Calculated properties

Task: estimate the HSE06 result for MoPtNi2 [Pmm2] (remark: doubtful: it includes the strain energy of another functional's geometry).
Answer: formation energy from the elements 0.04 eV per atom

Q: What does r2SCAN give for V2FeCo2 [Cmc2_1]?
A: The formation energy from the elements is 0.04 eV per atom.

Q: What does HSE06+D3 give for Ca2In2SeS4 [P-3m1]?
A: The formation energy from the elements is -1.43 eV per atom.

Q: What does r2SCAN+rVV10 give for Li3ScI6 [C2]?
A: The formation energy from the elements is -1.39 eV per atom.

Task: estimate the SevenNet-l3i5 (machine-learned potential) result for CuHg2GaS4 [Ama2].
Answer: formation energy from the elements -0.34 eV per atom

Q: What does r2SCAN give for ScZr3N [Pm-3m]?
A: The formation energy from the elements is -0.77 eV per atom.

Q: What does PET-OMAD-S (machine-learned potential) give for Ti3NbMo2Al4 [P1]?
A: The formation energy from the elements is -0.26 eV per atom.

Task: estimate the r2SCAN result for IrZn4C3 [P-1].
Answer: formation energy from the elements -0.09 eV per atom

Q: What does r2SCAN give for ZnBe2Te3 [Cc]?
A: The formation energy from the elements is -0.49 eV per atom.

Q: What does r2SCAN+rVV10 give for Cs2Ag2UTe4 [C2/m]?
A: The formation energy from the elements is -0.94 eV per atom.

Q: What does r2SCAN give for Ni2GaAl2 [P-3m1]?
A: The formation energy from the elements is -0.56 eV per atom.

Q: What does PBEsol give for In7NP3As3 [R3m]?
A: The formation energy from the elements is -0.07 eV per atom.

Q: What does r2SCAN+rVV10 give for Fr2Rb5O2Br3 [I4/mmm]?
A: The formation energy from the elements is -1.57 eV per atom.

Q: What does r2SCAN give for Ni8B2As [C2/m]?
A: The formation energy from the elements is -0.17 eV per atom.

Q: What does r2SCAN give for CaNiUS3 [Cmcm]?
A: The formation energy from the elements is -1.70 eV per atom.

Task: estimate the SCAN+rVV10 result for Ba3Ca3S5 [C2/m] (2:2 superlattice) (remark: doubtful: it includes the strain energy of another functional's geometry).
Answer: formation energy from the elements -2.17 eV per atom

Q: What does optB88-vdW give for RbAlSi [P-6m2]?
A: The formation energy from the elements is -0.17 eV per atom.

Q: What does r2SCAN give for Pd5Ga3 [Pbam]?
A: The formation energy from the elements is -0.64 eV per atom.

Q: What does HSE06 give for Nb3Se5Cl7 [P2_1/m] (remark: it relaxed far from the starting structure)?
A: The formation energy from the elements is -1.14 eV per atom.

Task: estimate the r2SCAN result for ZrV2Ga4 [I4/mmm].
Answer: formation energy from the elements -0.50 eV per atom

Q: What does r2SCAN give for MgPt5Zn2 [I4/mmm]?
A: The formation energy from the elements is -0.60 eV per atom.

Q: What does HSE06 give for HfTiBS [P-3m1] (remark: doubtful: it includes the strain energy of another functional's geometry)?
A: The formation energy from the elements is -1.24 eV per atom.

Q: What does PBEsol give for Mg3LaPr2Ag3 [Amm2]?
A: The formation energy from the elements is -0.20 eV per atom.

Task: estimate the HSE06 result for a sheet of MnAs2F12 [P-1] (1 layer) (remark: doubtful: it includes the strain energy of another functional's geometry).
Answer: formation energy from the elements -2.35 eV per atom